{"compound": "BaCuB2O5", "space_group": "C2", "method": "r2SCANh", "band gap by r2SCANh [eV]": 3.07, "excess of the least direct gap over the band gap by r2SCANh [eV]": 0.32}
{"compound": "K2CdZrO4", "space_group": "#82", "system": "constrained to the K2CdTiO4 lattice", "method": "r2SCAN+D3(BJ)-ATM", "lowest optical phonon at the zone centre (negative if imaginary) [cm⁻¹]": 104.5, "mean electronic relative permittivity": 3.195, "long-wavelength refractive index (mean over directions)": 1.787, "birefringence (extraordinary less ordinary index)": -0.056}
{"compound": "Y2MgGeO6", "space_group": "R-3", "method": "r2SCAN", "hydrostatic bulk modulus [GPa]": 153}
{"compound": "BaGa2H2", "space_group": "#164", "method": "r2SCAN", "bulk modulus [GPa]": 46}
{"compound": "Sc2PtZn3", "space_group": "Fmmm", "method": "r2SCAN", "plasma frequency [eV]": 4.18, "rms Fermi velocity [×10⁵ m/s]": 4.92, "resistivity times mean free path [×10⁻¹⁶ Ω m²]": 14.9, "lowest plasma frequency [eV]": 3.17, "highest plasma frequency [eV]": 5.28, "resistivity times mean free path along best axis [×10⁻¹⁶ Ω m²]": 9.48}
{"compound": "Cu2C5NH4SBr", "space_group": "#7", "method": "r2SCAN", "shear modulus [GPa]": 10.7, "Young's modulus [GPa]": 28.3, "Poisson ratio": 0.32, "density [g/cm³]": 2.90, "hydrostatic bulk modulus [GPa]": 22.2, "universal anisotropy index": 3.6}
{"compound": "rock-salt BaS", "space_group": "Fm-3m", "system": "P on S's site, in the growth that favours it most", "method": "r2SCAN+rVV10 with HSE06 band edges", "remark": "further charges may be stable", "formation energy with Fermi level in mid gap [eV]": 1.17}
{"compound": "Ti5Fe2GaC5", "space_group": "P4/mmm", "system": "double counting: fixed, bands: r2scan, kelvin: 600", "method": "r2SCAN+DMFT at 600 K with a fixed double counting", "magnetic ions' share of the states at the poorer edge of the gap by DMFT, taken as 0 if there is no gap or a wide band sets it [%]": 0.00}
{"compound": "sulvanite-type Cu3VTe4", "space_group": "#215", "system": "(111) facet, 3 Cu termination above 4 Te, from the bulk band edges", "method": "HSE06", "surface electron affinity [eV]": 4.87}
{"compound": "AgSnO(PO4)", "space_group": "C2/c", "system": "(110) surface, ending in Ag over O and OP", "method": "r2SCAN", "surface energy [J/m2]": 0.87}
{"compound": "Sr16Ca7AlVW7O48", "space_group": "#1", "method": "r2SCANh", "magnetic moment [μB/atom]": 0.00}
{"compound": "InGa2Sn", "space_group": "#123", "method": "HSE06", "density of states within about 0.2 eV of the Fermi level [states/eV per atom]": 0.402, "elastic constant C11 [GPa]": 57.94, "elastic constant C12 [GPa]": 38.12, "elastic constant C13 [GPa]": 35.98, "elastic constant C33 [GPa]": 93.90, "elastic constant C44 [GPa]": -0.12}
{"compound": "CaCe2RhPt2Pb3", "space_group": "#38", "method": "r2SCAN", "field gradient Vzz (Rh) [×10²¹ V/m²]": 8.36}
{"compound": "amorphous GeO2/SiO2-doped ZnO (15 mol% GeO2 and 9 mol% SiO2)", "method": "r2SCAN+rVV10", "remark": "a learned potential made the glass", "density [g/cm³]": 5.051, "Young's modulus [GPa]": 84.357, "mean coordination of the cations": 4.181, "mean bond length [Å]": 1.919, "formation energy [eV/atom]": -1.784}
{"compound": "Fe2ZnAl", "space_group": "#139", "system": "Sn_Zn, 1 out of 9", "method": "r2SCAN", "remark": "doubtful: it includes the strain energy of another functional's geometry", "substitution energy [eV]": 1.34}
{"compound": "Ti3PtN", "space_group": "#63", "method": "r2SCAN+rVV10, from the optical spectrum", "plasma energy of the free electrons [eV]": 3.26}